{"compound": "AgInClBr", "space_group": "Amm2", "method": "rev-vdW-DF2", "unit-cell volume (Z = 2) [Å³]": 222.2}
{"compound": "Ti3TaC", "space_group": "Pm-3m", "method": "DFT-PBEsol", "unit-cell volume [Å³]": 73.01, "number of formula units Z": 1, "volume per atom [Å³]": 14.60}
{"compound": "orthorhombic tridymite (SiO2)", "space_group": "C2221", "method": "MACE-MPA-0 (machine-learned potential)", "unit-cell volume [Å³]": 379.2, "number of formula units Z": 8}
{"compound": "ZrTeS2", "space_group": "Pm", "method": "r2SCAN+D3(BJ)", "unit-cell volume [Å³]": 192.2, "number of atoms in the cell": 8}